Computed values

[DFT-r2SCAN] orthorhombic CaPtPb (Pnma): computed E_gap with SO coupling = 0.00 eV
[optB86b-vdW] orthorhombic Ba2In2Se5 (Pbca): enthalpy of formation = -1.30 eV/atom
[r2SCAN + spin-orbit coupling] orthorhombic CsLi2(NH2)3 (Cmcm), n-type conduction: maximum PF/τ at 300 K = 2.9 ×10¹⁰ W/(m K² s), maximum PF/τ at 600 K = 7.9 ×10¹⁰ W/(m K² s), maximum PF/τ at 900 K = 14 ×10¹⁰ W/(m K² s)
[r2SCAN+U shifted to the HSE06 gap] tetragonal BaSrMnO4 (I4mm): computed E_onset − Eg = 0.16 eV, direct absorption onset at α = 10 μm⁻¹ = 2.88 eV, α at 589 nm (direct transitions only) = 0.17 per μm, ideal PCE at 0.5 μm absorber thickness (direct transitions only) = 17.8 %
[DFT-r2SCAN] tetragonal Ta8Ni (I4/mmm): total DOS at the Fermi energy calculated with SOC = 0.81 per eV per atom, cohesive energy with SOC = 7.21 eV/atom
[DFT-r2SCAN] rock salt manganese mononitride (Fm-3m): average on-site force constant of Mn = 184 N/m, average on-site force constant of N = 146 N/m
[r2SCANh] Rb3Nb(O2)4 (I-42m): computed band gap Eg = 4.30 eV
[DFT-r2SCAN] Hf2Ru5InB2 (P4/mbm): avg. Im ε_inter for λ from 800 to 2500 nm = 25
[DFT-r2SCAN] NbCoMo4 (Cmm2) (remark: doubtful: a missing or small moment may come from starting with too little spin, or none): lowest q = 0 optical phonon frequency ν_opt (minus sign if imaginary) = -34.18 cm^-1
[DFT-HSE06] monoclinic Mo4O11 (Pc): computed direct band gap = 0.70 eV
[DFT-HSE06] cubic TiAgCuAl (F-43m): volume = 15.1 A^3/atom
[r2SCAN+rVV10] Im-3m V(110) on F-43m GaSb(110): shortest nearest-neighbor distance across the interface = 2.51 Å, interface dipole (ID) = 0.597 eV
[DFT (LDA)] orthorhombic dinitrogen monoxide (Pnma) (remark: doubtful): me* = 5.46 m_e
[DFT-r2SCAN] tetragonal copper cadmium germanium sulfide (I-42m): ΔE_hull = 0.0 meV atom⁻¹, cohesive energy = 3.59 eV/atom, volumetric mass density = 4.62 g/cm^3; vs observed: Cu2CdGeS4 (orthorhombic, Pmn21): density = 4.6 g/cm³ (calculated from X-ray cell)
[r2SCAN+U] tetragonal Cs2MnNpO6 (I4/mmm): mean Bader effective charge QB of Cs = 0.87 e, mean Bader effective charge QB of Mn = 1.75 e, mean Bader effective charge QB of Np = 2.95 e, mean Bader effective charge QB of O = -1.07 e
[rVV10] Ni2PTe2 (P63/mmc), sheet, 1 layer: energy of cleavage = 0.49 J/m2